First-principles data

Formula  Symmetry  Functional  Result
WSe3  P6/mmm, hexagonal  PBE+D3(BJ)  cell volume (Z = 3) 383.9 Å³; volume per atom 31.99 Å³
PbZnSe2  C2/m, monoclinic  r²SCAN  cell volume V (Z = 4) 391.5 Å³
Ga3Mo4Se11  P321, trigonal  r2SCAN+rVV10  cell volume V (Z = 2) 813.2 Å³; volume per atom 22.59 Å³
RbAlTi3O8  Cm, monoclinic  r²SCAN  cell volume V 297.7 Å³; number of formula units Z 2
Sc4SbTe3  Pmm2, orthorhombic  GGA-PBEsol  unit cell volume 198.2 Å³; number of formula units Z 1
Ir3RhAl4  I4/mmm, tetragonal  GGA-PBEsol  cell volume V 212.9 Å³; number of atoms in the cell 16
Na3TiP3O9N  P1, triclinic  r2SCAN+U  unit-cell volume (68 atoms) 865.0 Å³
Na2SO4-III  -  MACE-MPA-0 (machine-learned potential)  unit-cell volume (28 atoms) 369.0 Å³; volume per atom 13.18 Å³
PdGeO3  Pmma  r²SCAN  volume of the conventional unit cell (10 atoms) 129.8 Å³; volume per atom 12.98 Å³
HgInPTe  R3m  HSE  unit cell volume (hexagonal axes) 359.8 Å³; number of atoms in the cell 12
TaNi4  I4/m, tetragonal  SOGGA11  unit cell volume (Z = 2) 128.3 Å³
Ca3Y2SiS4  C2/m  r²SCAN  volume of the unit cell (20 atoms) 470.0 Å³
CaV2O6  C2/m, monoclinic  r²SCAN  volume of the conventional unit cell (18 atoms) 221.6 Å³
CdInAsTe  R3m, rhombohedral  r2SCAN+rVV10  conventional cell volume (hexagonal axes) 373.8 Å³; number of formula units Z 3; volume per atom 31.15 Å³
InVO4  P21, monoclinic  r²SCAN  volume of the conventional unit cell 126.6 Å³; number of atoms in the cell 12
K2FeIO6  P-31c  r²SCAN  cell volume V 292.2 Å³; number of formula units Z 2
TlSe-type TlInS2  -  r2SCAN+rVV10  volume of the conventional unit cell 404.8 Å³; number of formula units Z 4; volume per atom 25.30 Å³
Ga4P3Sb  P-43m  SOGGA11  unit-cell volume 178.5 Å³; number of formula units Z 1
SrPbC4N4S4  C2, monoclinic  r2SCAN+SOC  volume of the unit cell (28 atoms) 533.9 Å³
Ru4Al3Ge  Pmmm  r²SCAN  unit cell volume (8 atoms) 106.3 Å³
MgPd8Sb2  Immm, orthorhombic  r²SCAN  unit cell volume 364.3 Å³; number of formula units Z 2
Sb2TeSe4  C2/m  r2SCAN+D3(BJ)  cell volume 475.6 Å³; number of formula units Z 2
Mg2AgZn3  R-3m, rhombohedral  BEEF-vdW  unit cell volume (hexagonal axes) 318.6 Å³; number of atoms in the cell 18
Zr6RuS  P-1, triclinic  GGA-PBEsol  cell volume V (Z = 1) 162.4 Å³
Cu2GaCrO4  P-3m1, trigonal  r2SCAN+U  conventional cell volume (8 atoms) 87.12 Å³
K4Ge(P2S6)2  C2/c  r²SCAN  unit-cell volume 2255 Å³; number of formula units Z 4
ordered Mg0.25Hg0.75S  P3m1, trigonal  HSE  cell volume V 201.2 Å³; number of atoms in the cell 8; volume per atom 25.15 Å³
Li2MgF4  Cmmm, orthorhombic  rev-vdW-DF2  conventional cell volume (Z = 2) 145.6 Å³
ordered NiSb0.5As0.5  P-6m2, hexagonal  GGA-PBEsol  unit cell volume 61.55 Å³; number of atoms in the cell 4
Sr2Mg5Au3  Cmc21, orthorhombic  r²SCAN  volume of the unit cell 964.0 Å³; number of formula units Z 4
Ca3RhIn3Ge2  P-62m, hexagonal  r²SCAN  unit cell volume (Z = 1) 205.0 Å³; volume per atom 22.78 Å³
Cs2Au2Hg  I4/mmm, tetragonal  r²SCAN  volume of the unit cell 470.3 Å³; number of formula units Z 2